Computed values

DFT (r2SCAN) run on CaPd4ZnAl2 in R-3m finished: maximum ρλ over the transport axes = 18.7 ×10⁻¹⁶ Ω m²
r2SCAN+rVV10 run on tetragonal ThSbTe in P4/nmm finished: maximum ρλ over the transport axes = 160 ×10⁻¹⁶ Ω m²
r2SCAN+rVV10 run on Y6BiSb3Se2 in C2/m finished: maximum ρλ over the transport axes = 27.1 ×10⁻¹⁶ Ω m²
DFT (r2SCAN) run on tetragonal Y2Au3Ga4Al in P-4m2 finished: maximum ρλ over the transport axes = 20.1 ×10⁻¹⁶ Ω m²
DFT (r2SCAN) run on tetragonal Hf5ZrRu4 in P4/mmm finished: maximum ρλ over the transport axes = 44.0 ×10⁻¹⁶ Ω m²
DFT (r2SCAN) run on monoclinic Sc8RhAg2 in C2/m finished: maximum ρλ over the transport axes = 53.9 ×10⁻¹⁶ Ω m², degree of transport spin polarisation = 45 %
DFT (r2SCAN) run on orthorhombic RbHg2 in Imma finished: maximum ρλ over the transport axes = 28.0 ×10⁻¹⁶ Ω m²
DFT (r2SCAN) run on CaLaNiCu in Amm2 finished: maximum ρλ over the transport axes = 23.9 ×10⁻¹⁶ Ω m²
r2SCAN+U run on Bi2MnF11 in C2/c finished: maximum ρλ over the transport axes = 95.4 ×10⁻¹⁶ Ω m², degree of transport spin polarisation = 0.0 %
DFT (r2SCAN) run on Y2Pt9Sb in P4/mmm finished: maximum ρλ over the transport axes = 23.5 ×10⁻¹⁶ Ω m²
DFT (r2SCAN) run on BaIrGe2 in Cmcm finished: maximum ρλ over the transport axes = 39.3 ×10⁻¹⁶ Ω m²
DFT (r2SCAN) run on trigonal SrAlSi2 in P-3m1 finished: maximum ρλ over the transport axes = 94.8 ×10⁻¹⁶ Ω m²
DFT (r2SCAN) run on tetragonal Ca2Cu4GeP3 in P-4m2 finished: maximum ρλ over the transport axes = 58.8 ×10⁻¹⁶ Ω m²
DFT (r2SCAN) run on tetragonal NbRh3Zn2 in P4/mmm finished: maximum ρλ over the transport axes = 28.7 ×10⁻¹⁶ Ω m²
DFT (r2SCAN) run on tetragonal Ba2NiPtN in P4/mmm finished: maximum ρλ over the transport axes = 73.8 ×10⁻¹⁶ Ω m²
DFT (r2SCAN) run on tetragonal ScNi4Sn6 in I-42m finished: maximum ρλ over the transport axes = 30.7 ×10⁻¹⁶ Ω m²
DFT (r2SCAN) run on orthorhombic LaNi3Cu2 in Cmmm finished: maximum ρλ over the transport axes = 17.8 ×10⁻¹⁶ Ω m²
DFT (r2SCAN) run on tetragonal Ca2AuGa7 in P-4m2 finished: maximum ρλ over the transport axes = 59.5 ×10⁻¹⁶ Ω m²
DFT (r2SCAN) run on PdAuGe2 in P-3m1 finished: maximum ρλ over the transport axes = 13.6 ×10⁻¹⁶ Ω m²
DFT (r2SCAN) run on tetragonal Ca2Ni4AsP3 in P-4m2 finished: maximum ρλ over the transport axes = 19.7 ×10⁻¹⁶ Ω m²
DFT (r2SCAN) run on hexagonal Cu6ZnIn in P-6m2 finished: maximum ρλ over the transport axes = 9.96 ×10⁻¹⁶ Ω m²
DFT (r2SCAN) run on rhombohedral Y2ZnSe in R-3m finished: maximum ρλ over the transport axes = 37.0 ×10⁻¹⁶ Ω m²